Simulation summary

Compound  Symmetry  Case  Functional  Remark  Result
La<sub>3</sub>Si<sub>3</sub>Cl<sub>2</sub>  C2/m, No. 12  -  r²SCAN+rVV10  -  electrons per atom (filled shells, Cl 3p) 5.3; band centre from the Fermi level (filled shells, Cl 3p) -5.79 eV
intermetallic LiHoSn  P6<sub>3</sub>mc, No. 186  -  r²SCAN  -  mean interband ε2 from 800 to 2500 nm 14
calcium copper silicide CaCu<sub>2</sub>Si<sub>2</sub>  I4/mmm, No. 139  neutral silicon vacancy, silicon-rich environment  r²SCAN  -  unrelaxed formation energy 2.18 eV; change of net moment 0.0 μB
amorphous (HfO<sub>2</sub>)<sub>0.561</sub>(La<sub>2</sub>O<sub>3</sub>)<sub>0.187</sub>(Al<sub>2</sub>O<sub>3</sub>)<sub>0.173</sub>(Ta<sub>2</sub>O<sub>5</sub>)<sub>0.079</sub>  -  -  r²SCAN+rVV10  a learned potential made the glass; this method failed its lab check; its conductivities tend to be low  Allen-Feldman thermal conductivity (600 K) 0.907 W/(m K)
SrLi<sub>2</sub>SiTe<sub>4</sub>  I-42m, No. 121  -  r²SCAN+rVV10  -  hole mass (in the ab plane) 0.41 m_e; hole mass (along c) 0.90 m_e
2H-MoSeS  P6<sub>3</sub>mc, No. 186  selenium vacancy  r²SCAN+rVV10 with HSE06 band edges  -  transition level above valence band (0/-1) 0.88 eV; transition level below conduction band (0/-1) 0.48 eV
CaCs<sub>2</sub>Br<sub>3</sub>Cl  Immm, No. 71  -  r²SCAN+rVV10  -  energy above hull 6 meV/atom; cohesive energy 3.66 eV/atom; density 3.58 g/cm³
lanthanum gallium aluminum oxide La<sub>2</sub>GaAlO<sub>6</sub>  C2/m, No. 12  electrons  r²SCAN+SOC  -  highest power factor over relaxation time (300 K) 3.4 ×10¹⁰ W/(m K² s); highest power factor over relaxation time (600 K) 8.8 ×10¹⁰ W/(m K² s); highest power factor over relaxation time (900 K) 14 ×10¹⁰ W/(m K² s)
barium niobium oxide Ba<sub>2</sub>Nb<sub>5</sub>O<sub>9</sub>  P4/mmm, No. 123  fluorine incorporated on the oxygen sublattice (site 4 of 4), 1 out of 18  SevenNet-l3i5 (machine-learned potential)  -  substitution energy 0.7 eV
Na<sub>2</sub>SnSiO<sub>7</sub>C  P2<sub>1</sub>/m, No. 11  -  r²SCAN  -  energy above hull 26 meV/atom; cohesive energy 5.27 eV/atom; density 3.34 g/cm³; formation energy with spin-orbit coupling -2.133 eV/atom
Pb2(BO3)F  P63/m  -  r²SCAN  -  rms displacement along one axis at 0 K (Pb) 0.036 Å; rms displacement along one axis at 0 K (B) 0.056 Å; rms displacement along one axis at 0 K (O) 0.064 Å; rms displacement along one axis at 0 K (F) 0.081 Å
Ni<sub>2</sub>BaSiO<sub>6</sub>  P-1, No. 2  -  r²SCAN+U  -  volume 13 Å³ per atom
lithium silver palladium chloride LiAg<sub>2</sub>PdCl<sub>6</sub>  P1, No. 1  -  r²SCAN  -  mean electron effective mass 3.20 electron masses
HgCd2O3  R-3m  holes  r²SCAN+SOC  The undoped crystal's own electrons and holes change the coefficient by 10 μV/K or more up to 10¹⁹ per cm³ at 600 K and up to 10²⁰ at 900 K, and the second set's often at heavier doping and lower temperature too. Those values, of which some even have their sign reversed, hang on the gap, and on giving electrons and holes the same relaxation time. r2SCAN usually makes a gap too narrow. HSE06 gives these bands a gap of 1.35 eV  Seebeck coefficient at 300 K (doping 1e+18 per cm³) 723 μV/K; Seebeck coefficient at 300 K (doping 1e+19 per cm³) 525 μV/K; Seebeck coefficient at 300 K (doping 1e+20 per cm³) 329 μV/K; Seebeck coefficient at 300 K (doping 1e+21 per cm³) 146 μV/K
R-3c IrF3(0001) on Fd-3m Si(111)  -  -  r²SCAN+rVV10  -  shortest distance across 1.66 Å
LiTiPdGa  F-43m  -  r²SCAN  -  nearest neighbours (Li–Ga) 2.64 Å; nearest neighbours (Ti–Pd) 2.64 Å